{"formula": "Al5As4Sb", "sg": "Imm2", "xc": "DFT-r2SCAN", "unit cell volume (20 atoms) [Å³]": 481.8, "volume per atom [Å³]": 24.09}
{"formula": "Au4Cr", "sg": "I4/m", "xc": "MACE-MPA-0 (machine-learned potential)", "conventional cell volume [Å³]": 175.7, "number of atoms in the cell": 10}
{"formula": "CuOCN", "sg": "R3m", "xc": "r2SCAN+rVV10", "unit cell volume (hexagonal axes, 12 atoms) [Å³]": 147.6}
{"formula": "ilmenite NbLiO3", "xc": "r2SCAN+D3(BJ)-ATM", "volume of the conventional unit cell (hexagonal axes, 30 atoms) [Å³]": 329.9, "volume per atom [Å³]": 11.00}
{"formula": "SnAuTi2", "sg": "I4/mmm", "xc": "DFT-r2SCAN", "volume of the conventional unit cell [Å³]": 143.7, "number of atoms in the cell": 8}
{"formula": "fluorite-type MgF2", "sg": "Fm-3m", "xc": "DFT-PBEsol", "unit cell volume [Å³]": 119.4, "number of formula units Z": 4, "volume per atom [Å³]": 9.947}
{"formula": "EuSe3", "sg": "P-42_1m", "xc": "r2SCAN+rVV10", "unit cell volume [Å³]": 196.4, "number of formula units Z": 2}
{"formula": "LiHf2N3", "sg": "Immm", "xc": "DFT-r2SCAN", "volume of the unit cell [Å³]": 135.7, "number of formula units Z": 2}
{"formula": "NiB", "sg": "Cmcm", "xc": "optPBE-vdW", "cell volume V [Å³]": 65.66, "number of formula units Z": 4}
{"formula": "FeGe", "sg": "Pm-3m", "xc": "DFT-HSE06", "cell volume V (Z = 1) [Å³]": 22.89}
{"formula": "MoP2", "sg": "C2/m", "xc": "r2SCAN+rVV10", "cell volume V (Z = 4) [Å³]": 174.6, "volume per atom [Å³]": 14.55}
{"formula": "TiAg", "sg": "P-6m2", "xc": "DFT-r2SCAN", "unit-cell volume [Å³]": 103.7, "number of formula units Z": 3, "volume per atom [Å³]": 17.28}
{"formula": "BaLaSe2", "sg": "R-3m", "xc": "DFT-PBEsol", "unit-cell volume (hexagonal axes, 12 atoms) [Å³]": 366.0}
{"formula": "ordered Ge0.75Si0.25", "sg": "P-4m2", "xc": "rVV10", "unit cell volume [Å³]": 92.94, "number of atoms in the cell": 4}
{"formula": "LuTlO3", "sg": "P6_3cm", "xc": "DFT-HSE06", "conventional cell volume [Å³]": 430.5, "number of atoms in the cell": 30}
{"formula": "GaMn3", "sg": "Pm-3n", "xc": "DFT-r2SCAN", "remark": "doubtful", "conventional cell volume (8 atoms) [Å³]": 122.9}
{"formula": "Ba3RuP3", "sg": "P-1", "xc": "DFT-r2SCAN", "unit cell volume (56 atoms) [Å³]": 1552}
{"formula": "BiAg2SbO2S2", "sg": "Imma", "xc": "r2SCAN+D3(BJ)", "unit-cell volume (32 atoms) [Å³]": 546.8, "volume per atom [Å³]": 17.09}
{"formula": "TlCdZnAgS4", "sg": "I-4", "xc": "SOGGA", "cell volume V [Å³]": 368.0, "number of formula units Z": 2}
{"formula": "Cu2BeBrCl3", "sg": "Cm", "xc": "BEEF-vdW", "volume of the conventional unit cell [Å³]": 315.4, "number of atoms in the cell": 14}
{"formula": "Li2NaBN2", "sg": "I4/mmm", "xc": "optB88-vdW", "cell volume V [Å³]": 127.9, "number of formula units Z": 2}
{"formula": "Ti2P4S", "sg": "P-6m2", "xc": "PET-MAD-S 1.6 (machine-learned potential)", "cell volume (7 atoms) [Å³]": 153.0}
{"formula": "In5CoCe", "sg": "P4/mmm", "xc": "rev-vdW-DF2", "cell volume (Z = 1) [Å³]": 160.2}
{"formula": "AgHf5", "sg": "P4/mmm", "xc": "DFT-HSE06", "unit cell volume [Å³]": 131.5, "number of atoms in the cell": 6}
{"formula": "Al6VMo", "sg": "P4/mmm", "xc": "r2SCAN+SOC", "volume of the unit cell [Å³]": 117.3, "number of atoms in the cell": 8}
{"formula": "tetragonal Na3SbS4", "sg": "P-421c", "xc": "DFT-r2SCAN", "unit cell volume [Å³]": 373.3, "number of formula units Z": 2}
{"formula": "TlMgSc", "sg": "P6_3/mmc", "xc": "DFT-r2SCAN", "unit cell volume (Z = 2) [Å³]": 133.6}
{"formula": "Ta2PbSrO6", "sg": "Fm-3m", "xc": "SevenNet-l3i5 (machine-learned potential)", "unit cell volume (Z = 4) [Å³]": 544.1}
{"formula": "cubic TiF3", "xc": "DFT-r2SCAN", "unit cell volume [Å³]": 59.84, "number of formula units Z": 1}
{"formula": "Pd3Co5", "sg": "Amm2", "xc": "DFT-r2SCAN", "unit cell volume (Z = 2) [Å³]": 200.7}
{"formula": "Zn2Ni2Co2ZrHf", "sg": "P-4m2", "xc": "DFT-r2SCAN", "cell volume [Å³]": 108.0, "number of formula units Z": 1}
{"formula": "SnTiBa2O6", "sg": "P4/mmm", "xc": "MACE-MPA-0 (machine-learned potential)", "unit cell volume [Å³]": 138.3, "number of formula units Z": 1}